* Ni2HfAl (P63/mmc): r²SCAN ⟨V_Bader⟩(Ni) 17.9 Å³, ⟨V_Bader⟩(Hf) 13.5 Å³, ⟨V_Bader⟩(Al) 7.5 Å³
* Cd₃Cu₂P₁₀ (R3m): HSE calculated smallest direct gap 1.66 eV, calculated fundamental gap including spin–orbit effects 1.47 eV
* tetragonal Pt₂Si(100)/tetragonal SnO(001) interface: r2SCAN+rVV10 closest atomic contact across the interface 2.56 Å, interface dipole potential step ΔV 1.64 eV
* C₁₈H₂₆CuN₄O₄S₂ (P-1): r2SCAN+rVV10 hull distance 198 meV per atom, cohesive energy per atom 4.57 eV atom⁻¹, mass density 1.68 g/cc
* Al₅Fe₆Ga (Cmmm): r²SCAN main component Vzz of the EFG tensor at Ga -2.38 ×10²¹ V/m², ηQ(Ga) 0.27, abs(CQ) for Ga 9.84 MHz, Ga NQR frequency ν_NQR (highest line) 4.98 MHz
* Fe₉ScZr₂ (R-3m): r2SCAN + spin-orbit coupling net spin magnetization 1.24 T
* B₂S₄Sr (Cccm): GGA-PBEsol lowest zone-center optical phonon frequency (negative if imaginary) 51.90 cm^-1, mean high-frequency relative permittivity 5.136, isotropic average of the lattice thermal conductivity tensor at 300 K 7.699 W/(m·K), average κL at 300 K (isotopically pure) 7.906 W/(m·K), directionally averaged long-wavelength refractive index 2.266
* Sr2Ni8P (Amm2): r²SCAN (remark: the magnetic order is undecided) magnetic moment per atom 0.21 Bohr magnetons per atom